Calculated properties

weberite ScMgNa₂F₇ | r2SCAN meta-GGA | enthalpy of formation: -3.69 eV per atom
ScSiSe₃ in #148 | r2SCAN+rVV10 shifted to the HSE06 gap | n(0): 2.68 | ε∞: 7.20 | 589 nm refractive index: 3.07 | long-wavelength Δn: 0.289 | birefringence at 589 nm: 0.470 | photon energy at which the direct absorption coefficient reaches 1 μm⁻¹: 2.16 eV
Pd₁₅VMg₄ in #123 | r2SCAN meta-GGA | elastic stiffness constant C11: 184 GPa | elastic stiffness constant C12: 137 GPa | elastic stiffness constant C13: 132 GPa | elastic stiffness constant C33: 185 GPa | elastic stiffness constant C44: 73.0 GPa | elastic stiffness constant C66: 78.0 GPa
ThBeN₂ in #63 | r2SCAN meta-GGA | mean Bader atomic volume of beryllium: 1.7 Å3 | mean Bader atomic volume of thorium: 17.1 Å3 | mean Bader atomic volume of nitrogen: 14.2 Å3
technetium (0001) (P6₃/mmc) on top of indium (110) (I4/mmm) | r2SCAN+rVV10 | work of separation (WoS): 2.70 J m-2 | shortest interatomic distance across the interface: 2.78 Å | contact potential difference V_CPD: 0.567 eV
AgB₂S₄O₁₆ in #2 | HSE06 hybrid DFT | ε∞: 2.58 | refractive index: 1.61 | birefringence δ: 0.207 | sub-gap reflectivity R: 0.054 | electronic dipole polarizability: 24.6 Å³ per formula unit
CuAu-ordered AlGaAs₂ in #115 | r2SCAN meta-GGA | enthalpy of formation: -0.54 eV per atom
Nb₈FeMn₃O₂₄ in #3 | r2SCAN+U | oxygen 2p occupation number per atom: 4.9 | oxygen 2p band centre (filled states only, valence band top at zero): -4.20 eV